Calculated properties

At the r²SCAN level, ScZrN2 (R-3m) (spin-orbit: if heavy) shows a lowest principal value of ρe-ph at 300 K from r2SCAN with any correction for spin-orbit interaction of 13.16 micro-ohm cm, a ρ_max/ρ_min over directions (r2SCAN, SOC-corrected where applicable) of 1.07, a r2SCAN Ziman electron-phonon resistivity at 77 K, SOC-corrected where applicable of 0.74 micro-ohm cm, a phonon-limited (1/ρ)(dρ/dT) at T = 300 K of 0.475 % per K, a Drude relaxation time at 300 K (r2SCAN, with any spin-orbit correction) of 8.5 fs and a bare plasma frequency from the r2SCAN functional, after any correction for spin-orbit effects of 6.55 eV.

At the r²SCAN level, ScNiCu2 (I4/mmm) shows a lowest principal value of ρe-ph at 300 K from r2SCAN with any correction for spin-orbit interaction of 9.86 micro-ohm cm.